Computed values

When Sr3Co2O5F2 (#139) is calculated with r2SCAN (remark: another spin order may be lower), the net moment is 7.00 μB/formula unit.
When Na3RuO4 (#12) is calculated with r2SCAN, the net moment is 0.00 μB/formula unit.
When FeF3 (Fd-3m) is calculated with r²SCAN+U, the net moment is 0.00 μB/formula unit.
When WAl2As4 (#31) is calculated with r²SCAN+rVV10, the net moment is 0.00 μB/formula unit.
When BaMgH3Cl (#62) is calculated with r2SCAN, the net moment is 0.00 μB/formula unit.
We ran r2SCAN on CaPd3 (#194) and found that its net moment is 0.00 μB/formula unit.
We ran HSE06 on calcium tellurate (#60) and found that its net moment is 0.00 μB/formula unit.
When FeIr5 (#65) is calculated with PBEsol, the net moment is 0.00 μB/formula unit.
We ran PBE+U on MnV2P2O10 (#43) (remark: another spin order may be lower) and found that its net moment is 7.01 μB/formula unit.
We ran r²SCAN+rVV10 on AgZnAlTe3 (C2221) and found that its net moment is 0.00 μB/formula unit.
When Ag2TiTe3 (#12) is calculated with r2SCAN, the net moment is 0.00 μB/formula unit.
We ran r²SCAN+rVV10 on LiAl(CO3)2 (R-3) and found that its net moment is 0.00 μB/formula unit.